| Compound | Space group | Case | Functional | Result |
|---|---|---|---|---|
| MgAl<sub>4</sub>VO<sub>8</sub> | R3m, No. 160 | - | r²SCAN+U | shear modulus 104 GPa; Young's modulus 266 GPa; Poisson ratio 0.28; density 3.85 g/cm³; hydrostatic bulk modulus 201 GPa; universal anisotropy index 0.51 |
| K<sub>2</sub>MnCr<sub>2</sub>Se<sub>6</sub> | C2/m, No. 12 | - | r²SCAN+rVV10 | electrons per atom (filled shells, Se 4p) 4.7; band centre from the valence band top (filled shells, Se 4p) -2.77 eV |
| FeTi<sub>2</sub>O<sub>5</sub> | Cmcm, No. 63 | - | GW (G0W0@r²SCAN) | quasiparticle weight at valence top 0.57; quasiparticle weight at conduction bottom 0.66 |
| SnI2 | P63mc | - | r²SCAN+rVV10 shifted to the HSE06 gap | theoretical onset above band gap 0.32 eV; onset of direct absorption at 10 per μm 3.08 eV; direct absorption at 589 nm 0.00 per μm; efficiency of an ideal solar cell 0.5 μm thick by direct absorption 10.5 % |
| LaCo<sub>2</sub>Al<sub>10</sub> | Cmcm, No. 63 | - | r2SCAN | mean interband ε2 from 800 to 2500 nm 49 |
| Zr7In | Fm-3m | - | r2SCAN | field gradient Vzz (In) 0.00 ×10²¹ V/m² |
| Tm<sub>2</sub>CrS<sub>4</sub> | Pca2<sub>1</sub>, No. 29 | - | r2SCAN | electron mass (along b) 0.33 m_e; electron mass (along a) 1.1 m_e; electron mass (along c) 1.2 m_e |
| Ba<sub>3</sub>Al<sub>4</sub>O<sub>9</sub> | P-1, No. 2 | temperature: 300, mass of: Ba, mass: 207.2 | Boltzmann equation in r²SCAN, with Ba's mass set to 207.2 | share of the lattice thermal conductivity that is tunnelling between modes at 300 K by the Boltzmann equation in r2SCAN, with one element's mass changed 14.46 %; share of the heat-carrying phonons' scattering that is by four-phonon collisions at 300 K by the Boltzmann equation in r2SCAN, with one element's mass changed 9.7 %; free path beyond which half of the heat is carried at 300 K by the Boltzmann equation in r2SCAN, with one element's mass changed 52.7 nm; lattice thermal conductivity along a at 300 K by the Boltzmann equation in r2SCAN, with one element's mass changed 2.22 W/(m K); lattice thermal conductivity along b at 300 K by the Boltzmann equation in r2SCAN, with one element's mass changed 2.53 W/(m K); lattice thermal conductivity along c at 300 K by the Boltzmann equation in r2SCAN, with one element's mass changed 2.78 W/(m K) |